Task: estimate the r²SCAN result for Ca(O2)2 (space group I4/mcm).
Answer: unit cell volume 257.2 Å³ and number of formula units Z 4

Q: What does GGA-PBE give for tantalum niobium selenide (TaNbSe5) (space group Pm, no. 6)?
A: The unit cell volume is 237.2 Å³ and the number of formula units Z is 1.